Computed values

## PtIn$_{6}$Ge$_{2}$O$_{9}$ in Fm$\bar{3}$m, point defect Pt$_{Ge}$, in the growth limit that most favours this defect
r2SCAN with HSE06 band edges results
formation energy E$_{f}$ of the defect with charge +1 for a Fermi level at the top of the valence band: 6.68 eV
formation energy E$_{f}$ of the defect with charge -1 for a Fermi level at the top of the valence band: 7.68 eV
formation energy E$_{f}$ of the defect with charge -2 for a Fermi level at the top of the valence band: 9.10 eV
formation energy E$_{f}$ of the defect with charge -3 for a Fermi level at the top of the valence band: 10.96 eV
formation energy E$_{f}$ of the defect with charge -4 for a Fermi level at the top of the valence band: 13.13 eV

## TbMg (100)/Al (100) interface
r2SCAN+rVV10 results
ideal work of separation: 2.40 J m⁻²
shortest nearest-neighbor distance across the interface: 2.82 Å
work function of TbMg minus that of Al: -1.47 eV

## Sr-Cu-Pt-Ga compound SrCuPtGa$_{2}$ in I$\bar{4}$m2
DFT-HSE06 results
lowest optical phonon frequency at Γ (imaginary shown as negative): 19.09 cm-1

## Rh (100)/cubic TaN (100) interface
r2SCAN+rVV10 results
ideal work of separation: 4.44 J m⁻²
shortest nearest-neighbor distance across the interface: 2.29 Å
work function of Rh minus that of TaN: 2.12 eV